DFT results

Within LDA, TiPo (P6₃/mmc) is found to have a cell volume of 89.61 Å³, a number of atoms in the cell of 4 and a volume per atom of 22.40 Å³. Within r2SCAN, GeSnS₂ (C2/m) is found to have a cell volume of 359.9 Å³ and a number of formula units Z of 4. Within r²SCAN+rVV10, Bi4Se5 (P21/m) is found to have a cell volume of 531.7 Å³ and a number of atoms in the cell of 18. LaYPSe (R3m) was studied in r²SCAN+rVV10, where its cell volume (hexagonal axes) equals 305.4 Å³ and its number of atoms in the cell equals 12. Within EAM (force field), AlPb (P4/mmm) is found to have a cell volume (Z = 1) of 49.12 Å³. CrNi₃ (R3̄m) was studied in PBEsol, where its cell volume (hexagonal axes, 36 atoms) equals 383.0 Å³. Within WC, wurtzite InSb is found to have a cell volume of 138.2 Å³, a number of formula units Z of 2 and a volume per atom of 34.54 Å³. Within SevenNet-l3i5 (machine-learned potential), Cd₄GeTe₅ (R3̄m) is found to have a cell volume (hexagonal axes, 30 atoms) of 855.0 Å³ and a volume per atom of 28.50 Å³. Ag₂HgSnTe₃S (Cm) was studied in r²SCAN+rVV10, where its cell volume equals 490.1 Å³, its number of formula units Z equals 2 and its volume per atom equals 30.63 Å³. LaIrSi (I4₁md) was studied in r2SCAN, where its cell volume (Z = 4) equals 261.1 Å³ and its volume per atom equals 21.76 Å³. Cs₂Au₂Cd (Immm) was studied in r2SCAN, where its cell volume equals 339.9 Å³, its number of atoms in the cell equals 10 and its volume per atom equals 33.99 Å³. CuInTe2 (I-42d) was studied in PW91, where its cell volume equals 496.5 Å³ and its number of atoms in the cell equals 16.